CrFePbO5 (space group C2/m); r²SCAN (remark: another spin order may be lower); total magnetic moment per formula unit 3.99 Bohr magnetons
calcium ferrite-type CaAl2O4 (space group Pnma, orthorhombic); r²SCAN; magnetic moment 0.00 μB per formula unit
PtAu7In2 (space group Amm2, orthorhombic); r²SCAN; magnetic moment per formula unit 0.00 μB
Hf2CrN (space group R-3m, rhombohedral); r²SCAN-L (remark: another spin order may be lower); net magnetic moment 3.24 μB per formula unit